Computed values

formula; symmetry; system; functional; remark; result
Ni2CoFe3(PO4)6; No. 146; -; r2SCAN+U; -; atomic volume 12 Å³ per atom
Ti5WMn6; Cmmm; -; r²SCAN; -; "Ti spin moment magnitude (with SOC) 0.57 μ_B; W spin moment magnitude (with SOC) 0.49 μ_B; net spin magnetic moment including spin–orbit interaction 3.05 μB per formula unit"
SnS2; No. 166; nanosheet, number of layers: 1; r2SCAN+D3(BJ); -; cleavage energy E_cl 0.3 J/m²
(111)-oriented Y4RhAl surface; No. 216; terminated by 3 Y over Al and, on the other side, terminated by 3 Y over RhAl3; r²SCAN; -; "mean specific surface energy 1.18 J/m²; tensile surface stress averaged over both faces and all in-plane directions 1.3 N/m"
CuCoCr4S8; No. 216; -; r²SCAN; metallic, and in good metals electrons carry most of the heat; "K/μ 2.32; speed of sound (longitudinal) 6.02 km s⁻¹; shear wave velocity 3.15 km s⁻¹; average sound speed v_avg 3.52 km s⁻¹; Debye temperature T_D 407 K; glass limit of κ_lat 1.0 W/(m·K)"
CrAu4Zn3; No. 166; -; r²SCAN; -; "d(log moment)/d(log volume) 0.36; inverse volume compressibility 128 GPa"
AgScTiS4; Imma; -; r²SCAN; -; atomic volume 21 Å³ per atom
Fe2Ni5Pd2; C2/m; -; r²SCAN; -; atomic volume 12 Å³ per atom